First-principles data

When Mn2CdSi [P4/mmm] is calculated with PET-OMat-S (machine-learned potential), the unit cell volume (4 atoms) is 56.12 Å³.
We ran PBEsol on NiAg4Al5 [P4/mmm] and found that its unit cell volume is 152.3 Å³ and its number of formula units Z is 1.